DFT results

* Na3TmSb2 (No. 206): the free ion's multiplets effective paramagnetic moment μ_eff of the isolated f-electron ion at room temperature 7.6 Bohr magnetons
* molybdenum(VI) oxide (MoO3) (No. 63): r2SCAN+SOC undoped a-axis Seebeck coefficient at 900 K -118 uV/K, Seebeck coefficient S_b of the undoped material at 900 K -86 uV/K, c-axis Seebeck coefficient α_c (undoped, T = 900 K) -836 uV/K
* Fe2Co (No. 164): DFT (r2SCAN) (remark: metallic, and in good metals electrons carry most of the heat) B/G 1.74, P-wave velocity V_P 6.50 km/s, transverse wave speed c_T 3.71 km/s, Debye velocity 4.12 km/s, Debye temp. 545 K, κ_ph,min 1.5 W m-1 K-1
* HfCrAs (No. 62): DFT (r2SCAN) density 10.36 g/cm^3, E_coh per atom 4.93 eV atom⁻¹, density of states at the Fermi level 0.258 per eV per atom
* 1T-TiS2 (P-3m1): DFT (PBE) cell parameter a 3.416 Å, cell length c 6.556 Å [experiment: a = 3.41, c = 5.702 Å (298 K, powder X-ray diffraction)]
* Tl2InSbCl6 (R3): r2SCAN+rVV10 shifted to the HSE06 gap long-wavelength index of refraction 2.20, high-frequency dielectric constant ε_∞ 4.83, refractive index at 589 nm 2.36, optical anisotropy Δn in the long-wavelength limit 0.006, refractive-index anisotropy at 589 nm 0.010, Abbe's number 7.8
* Na2PaSb2Se6 (No. 12): r2SCAN+rVV10 effective electron mass in the a direction 0.69 m_0, m_e* along b 1.1 m_0, effective electron mass along c* 7.0 m_0
* K2Li2SnTe4 (No. 72): the study of doping limits (r2SCAN+rVV10, against HSE06's band edges) p-type doping limit relative to the valence band maximum 0.82 eV, n-type doping limit below the CBM -0.003 eV